DFT results

With MACE-MPA-0 (machine-learned potential), we obtain for NbRu2Ti in P4/mmm, No. 123 a unit cell volume (4 atoms) of 61.08 Å³.
With r2SCAN meta-GGA, we obtain for ZnSiBi2 in I-42d a unit cell volume of 489.4 Å³ and a number of atoms in the cell of 16.
With PBE+D3(BJ), we obtain for WTaS2Se2 in P-6m2 a volume of the conventional unit cell (6 atoms) of 115.8 Å³ and a volume per atom of 19.30 Å³.
Calculations on Au5Cd in P-62m, No. 189 with PET-MAD-S 1.6 (machine-learned potential) yield a unit cell volume (Z = 1) of 109.1 Å³ and a volume per atom of 18.18 Å³.
With r2SCAN meta-GGA, we obtain for CaY4Se5 in I4/m a cell volume V (Z = 2) of 483.0 Å³.
Calculations on Se6Sn2Zr in P-3m1, No. 164 with rev-vdW-DF2 yield a unit cell volume of 239.4 Å³ and a number of atoms in the cell of 9.
With DFT (PBEsol), we obtain for Bi2SSe2 in Pnma, No. 62 a cell volume (Z = 4) of 534.0 Å³ and a volume per atom of 26.70 Å³.
With r2SCAN meta-GGA, we obtain for Pr2Ni17 in P63/mmc a cell volume (38 atoms) of 480.7 Å³.
With r²SCAN+U, we obtain for Zn2CoPoO6 in C2/c a volume of the unit cell of 485.2 Å³ and a number of atoms in the cell of 40.
Calculations on S8TiZr3 in Pmm2, No. 25 with DFT-LDA yield a unit-cell volume of 227.4 Å³, a number of formula units Z of 1 and a volume per atom of 18.95 Å³.
With MACE-MPA-0 (machine-learned potential), we obtain for Cs4TeSSe4 in Cm a unit cell volume of 838.6 Å³, a number of formula units Z of 2 and a volume per atom of 41.93 Å³.
With r²SCAN+U, we obtain for Li2O12PbW3 in P2/c, No. 13 a unit cell volume of 415.1 Å³ and a number of atoms in the cell of 36.
Calculations on AuPd4Pt in P4/mmm, No. 123 with r2SCAN meta-GGA yield a cell volume (6 atoms) of 92.46 Å³ and a volume per atom of 15.41 Å³.
With r2SCAN meta-GGA, we obtain for Bi10Mo3O24 in C2 a unit cell volume (74 atoms) of 1166 Å³ and a volume per atom of 15.76 Å³.
Calculations on At2Cd in I-42d, No. 122 with PET-MAD-S 1.6 (machine-learned potential) (remark: doubtful: it relaxed to a cell whose proportions differ from the given one's by over 8%) yield a unit-cell volume of 524.8 Å³ and a number of formula units Z of 4.
With HSE06 hybrid DFT, we obtain for Mg2Pb in P42/mnm, No. 136 a cell volume V (6 atoms) of 185.8 Å³.
With SevenNet-l3i5 (machine-learned potential), we obtain for AlCo3 in Fm-3m, No. 225 a unit cell volume (16 atoms) of 180.4 Å³ and a volume per atom of 11.27 Å³.
With r²SCAN+D4, we obtain for Cl2Zr in P63/mmc, No. 194 a volume of the conventional unit cell (6 atoms) of 131.4 Å³ and a volume per atom of 21.90 Å³.
Calculations on O5SiSn3 in Pbcm, No. 57 with r²SCAN+rVV10 yield a unit-cell volume of 546.1 Å³ and a number of formula units Z of 4.
With r2SCAN meta-GGA, we obtain for F6NaV in R-3, No. 148 a unit cell volume (hexagonal axes, 24 atoms) of 341.8 Å³ and a volume per atom of 14.24 Å³.
Calculations on fluorite-type Al2Pt in Fm-3m, No. 225 with r2SCAN meta-GGA yield a conventional cell volume (12 atoms) of 206.1 Å³.
Calculations on MoW3 in Pm-3n, No. 223 with DFT (PBE) yield a volume of the unit cell of 129.0 Å³ and a number of formula units Z of 2.
With MS-B86bl, we obtain for SeSiY2 in P4/mmm, No. 123 a conventional cell volume (Z = 1) of 98.74 Å³.
Calculations on Li2PO3F in R-3 with r2SCAN meta-GGA yield a unit cell volume (hexagonal axes, 126 atoms) of 1449 Å³.